DFT results

Compound	Space group	System	Functional	Remark	Result
FePtNi2	I-4m2	-	GGA-PBEsol	-	density of electronic states g(E) within roughly 0.4 eV on either side of the Fermi level 1.070 states/eV per atom; spin polarisation of the electronic states near the Fermi level -34.92 %; maximum local spin moment 2.863 μB
InGaTeO₆	P-31c, No. 163	-	HSE06	-	computed E_g (direct) 3.57 eV; computed band gap in the presence of spin-orbit coupling 3.40 eV; computed smallest direct gap including spin–orbit coupling (SOC) 3.57 eV
TaCu2	I4/mmm	-	GGA-PBEsol	-	Debye temperature from elastic wave velocities 297.2 K
ruthenium aluminum arsenide (Ru₂AlAs)	P4/mmm, No. 123	-	r²SCAN	-	real part of the dielectric function at 633 nm 8.7; imaginary dielectric function ε_2(633 nm) 20
SiGe(110)/AlGaAs₂(100) [zincblende (110)] heterojunction	-	-	r²SCAN+rVV10	not checked against measurements	hole barrier from SiGe into AlGaAs₂ 0.62 eV; electron barrier from AlGaAs₂ into SiGe -0.07 eV
Sn4AsTeSe2	P2/m	-	r²SCAN+rVV10	-	principal EFG component V_zz at the As site 2.32 ×10²¹ V/m²; EFG asymmetry parameter η at the As site 0.33; magnitude of the As quadrupole coupling constant 17.4 MHz; highest pure quadrupole resonance frequency of arsenic 8.88 MHz; principal EFG component V_zz at the Te site 4.48 ×10²¹ V/m²; EFG asymmetry parameter η at the Te site 0.62
magnesium selenide (MgSe₂)	R-3m, No. 166	(0001)-plane biaxial strain: +3.6%	PET-OMat-S (machine-learned potential)	-	lowest q = 0 optical phonon frequency ν_opt (minus sign if imaginary) 74.92 cm-1
melt-quenched amorphous Te-As-Ga (36 at.% As and 6 at.% Ga, balance Te)	-	-	r²SCAN+rVV10	a learned potential made the glass	mass density ρ_m 5.377 g/cm3; Young's modulus 21.495 GPa; average coordination number 2.600; average bond length 2.649 Å; energy of formation 0.053 eV/atom
Hf-terminated HfB₂(0001) (aluminium diboride type) covered by TiAl(101)	-	-	r²SCAN+rVV10	-	work of separation (WoS) 4.03 J m⁻²; W_adh (upper limit 2 × metal surface energy) 4.03 J m⁻²; equilibrium contact angle 14 °; metal–substrate distance 2.54 Å
Sr₄GeP₄	P4₂/nmc, No. 137	-	r²SCAN+rVV10	-	ratio of bulk to shear moduli (K/G) 1.65; longitudinal acoustic velocity 5.02 km/s; v_t 2.91 km/s; Debye-averaged speed of sound 3.23 km/s; Debye characteristic temperature 320 K; minimum lattice thermal conductivity κ_min 0.67 W m⁻¹ K⁻¹
BaAgSF	P4/nmm, No. 129	-	r²SCAN shifted to the HSE06 gap	-	computed blueshift of the absorption onset from the bandgap 0.04 eV; lowest photon energy with direct absorption coefficient α_dir ≥ 10 μm⁻¹ 3.84 eV; α_direct at λ = 589 nm 0.00 per μm; ideal PCE at 0.5 μm absorber thickness (direct transitions only) 10.8 %
C10H10Br6CuN2	P-1	-	HSE06	-	computed electronic band gap 2.2 eV
CaGeTe₂	C2/m, No. 12	-	GGA-PBEsol	-	volume 29 Å3/atom
indium aluminum nitride (In₂AlN₃)	Cmc2₁, No. 36	electrons as charge carriers	r²SCAN with spin–orbit coupling	-	thermoelectric power (TEP) at 900 K with doping of 1e+18 per cubic centimetre -407 μV/K; thermoelectric power (TEP) at 900 K with doping of 1e+19 per cubic centimetre -218 μV/K; thermoelectric power (TEP) at 900 K with doping of 1e+20 per cubic centimetre -79 μV/K
La(CO3)F	P-62m	F vacancy, site 1a at 0 0 0	r²SCAN with HSE06 band edges	The perfect crystal gains by a distortion that a defect or a carrier set off in another calculation, so it is probably unstable at 0 K, and these numbers are for the undistorted form; From another starting structure this defect rearranged the whole cell, so a lower form exists, its energies are upper limits, and its levels may be wrong	emission linewidth at 300 K for hole capture by the 0 charge state 0.72 eV
barium magnesium oxide (BaMgO₂)	P4/nmm, No. 129	-	LDA	-	computed electronic band gap 2.7 eV